Simulation summary

Ti3FePd12 (space group P4/mmm)
functional: r²SCAN
Ti 3d projected DOS at the Fermi level (states/eV per Ti atom): 0.19
Fe 3d projected DOS at the Fermi level (states/eV per Fe atom): 0.31
Pd 4d projected DOS at the Fermi level (states/eV per Pd atom): 0.046

Ag6Au6Sr (space group Immm)
functional: r²SCAN
Sr 4d projected DOS at the Fermi level (states/eV per Sr atom): 0.38
Ag 4d projected DOS at the Fermi level (states/eV per Ag atom): 0.036
Au 5d projected DOS at the Fermi level (states/eV per Au atom): 0.071

HfS17Th8 (space group C2/m)
functional: r²SCAN
Th 6d projected DOS at the Fermi level (states/eV per Th atom): 0.34
Th 5f projected DOS at the Fermi level (states/eV per Th atom): 0.25
Hf 5d projected DOS at the Fermi level (states/eV per Hf atom): 1.25
S 3p projected DOS at the Fermi level (states/eV per S atom): 0.020

CaMgPt4 (space group F-43m)
functional: r²SCAN
Ca 3d projected DOS at the Fermi level (states/eV per Ca atom): 0.76
Pt 5d projected DOS at the Fermi level (states/eV per Pt atom): 0.85